beta-strontium aluminate (P6₃), magnesium incorporated on the aluminum sublattice, 6c (0.02, 0.34, 0.7)
functional: r2SCAN with HSE06 band edges
transition level above valence band (0/-1): 1.77 eV
transition level below conduction band (0/-1): 4.06 eV

triclinic ScPSe₃S (P1̄), magnesium incorporated on the scandium sublattice
functional: r2SCAN+rVV10 with HSE06 band edges
remark: further charges may be stable
transition level above valence band (0/-1): 0.73 eV
transition level below conduction band (0/-1): 1.27 eV

4H-silicon carbide, oxygen incorporated on the carbon sublattice, Wyckoff position 2b at (1/3, 2/3, 0.44)
functional: DD-RSH-CAM
remark: further charges may be stable
transition level above valence band (+2/+1): 2.18 eV
transition level below conduction band (+2/+1): 1.18 eV
transition level above valence band (+1/0): 2.64 eV
transition level below conduction band (+1/0): 0.72 eV

cubic In₇AlP₈ (F4̄3m), silicon incorporated on the aluminum sublattice
functional: DFT-HSE06
transition level above valence band (+1/0): 1.69 eV
transition level below conduction band (+1/0): 0.01 eV

SnF4 (I4/mmm), Ni on Sn's site
functional: DFT-HSE06
transition level above valence band (0/-1): 1.44 eV
transition level below conduction band (0/-1): 4.23 eV
transition level above valence band (-1/-2): 4.49 eV
transition level below conduction band (-1/-2): 1.18 eV

orthorhombic lithium orthogermanate (Cmcm), iron incorporated on the lithium sublattice, Wyckoff site 8g, x = 0.15, y = 0.27, z = 0.25
functional: r2SCAN with HSE06 band edges
transition level above valence band (+2/+1): 1.91 eV
transition level below conduction band (+2/+1): 4.28 eV
transition level above valence band (+1/0): 4.49 eV
transition level below conduction band (+1/0): 1.71 eV
transition level above valence band (0/-1): 5.62 eV
transition level below conduction band (0/-1): 0.57 eV

rhombohedral hafnium disulfide (R3̄m), sulfur vacancy, 6c (0, 0, 0.21)
functional: r2SCAN+rVV10 with HSE06 band edges
remark: further charges may be stable
transition level above valence band (+2/+1): 1.46 eV
transition level below conduction band (+2/+1): 0.36 eV

orthorhombic BaAl₄O₇ (Pmn2₁), carbon incorporated on the oxygen sublattice, on the 4b lattice site at 0.22, 0.86, 0.33
functional: DFT-HSE06
transition level above valence band (+4/+3): 2.16 eV
transition level below conduction band (+4/+3): 3.90 eV
transition level above valence band (-1/-2): 4.32 eV
transition level below conduction band (-1/-2): 1.73 eV

orthorhombic Cu₂CdGeSe₂S₂ (Fmm2), cadmium vacancy
functional: r2SCAN with HSE06 band edges
transition level above valence band (0/-1): 0.05 eV
transition level below conduction band (0/-1): 1.17 eV
transition level above valence band (-1/-2): 0.21 eV
transition level below conduction band (-1/-2): 1.01 eV

monoclinic zirconia (P2₁/c), lanthanum incorporated on the zirconium sublattice
functional: PBE0
remark: the host may rearrange around La_Zr(+1); the host may rearrange around La_Zr(+2)
transition level above valence band (+2/+1): 0.66 eV

orthorhombic strontium bismuth tantalate (Cmc2₁), strontium-on-bismuth antisite defect
functional: DFT-HSE06
remark: further charges may be stable
transition level above valence band (+3/-1): 1.06 eV
transition level below conduction band (+3/-1): 2.72 eV

cubic In₄AsP₃ (P4̄3m), arsenic vacancy
functional: r2SCAN+rVV10 with HSE06 band edges
remark: further charges may be stable
transition level above valence band (+1/-1): 0.78 eV
transition level below conduction band (+1/-1): 0.37 eV